According to DFT (r2SCAN), Ba2Ag3Sn (Fmmm) has a mean Bader basin volume (Ba) of 29.6 Å³, a mean Bader basin volume (Ag) of 30.5 Å³ and a mean Bader basin volume (Sn) of 38.4 Å³.
At the DFT (r2SCAN) level, La2Au3Ga4Ge (P-4m2) shows a mean Bader basin volume (La) of 22.6 Å³, a mean Bader basin volume (Au) of 25.7 Å³, a mean Bader basin volume (Ga) of 16.0 Å³ and a mean Bader basin volume (Ge) of 21.4 Å³.
According to DFT (r2SCAN), ScAu4ZnAl2 (R-3m) has a mean Bader basin volume (Sc) of 10.9 Å³, a mean Bader basin volume (Au) of 24.4 Å³, a mean Bader basin volume (Zn) of 11.0 Å³ and a mean Bader basin volume (Al) of 8.2 Å³.
According to DFT (r2SCAN), YMgSn2 (P4/mmm, No. 123) has a mean Bader basin volume (Y) of 17.4 Å³, a mean Bader basin volume (Mg) of 8.5 Å³ and a mean Bader basin volume (Sn) of 36.3 Å³.